According to PBEsol+D3, carbon bisulfide (CS2) (Pbcn) (remark: doubtful) has a me* of 1.70 mₑ.
According to vdW-DF-C09, BaMg2H6 (P4/mmm) has a me* of 0.36 mₑ.
According to r2SCAN+rVV10, CaCdCl4 (P2/m) has a me* of 0.50 mₑ.
At the r2SCAN meta-GGA level, RaAm(CO3)2F (R-3m) shows a me* of 19.00 mₑ.
At the r2SCAN+rVV10 level, CsNpTeSe (R3m) shows a me* of 0.58 mₑ.
At the r2SCAN meta-GGA level, LaCuF6 (R-3m) shows a me* of 24.00 mₑ.
At the r2SCAN+rVV10 level, C6H4Cl2N2NiS (Pmma) shows a me* of 3.70 mₑ.
According to r2SCAN+D3(BJ)-ATM, LiNb3O8 (Cm) (remark: doubtful) has a me* of 3.18 mₑ.
According to r2SCAN meta-GGA, PGO (Pb5Ge3O11) (P-6) has a me* of 6.20 mₑ.
According to r2SCAN meta-GGA, Mg2YSbO6 (R3) (+3.6% shear strain between [0001] and [1-100]) has a me* of 0.46 mₑ.
At the r2SCAN meta-GGA level, ordered Hg0.125Cd0.375Zn0.5Te (R3m) (+1.2% shear strain between [0001] and [1-100]) shows a me* of 0.08 mₑ.
According to r2SCAN+rVV10, C16H13Cl2N3S (C2/c) has a me* of 3.90 mₑ.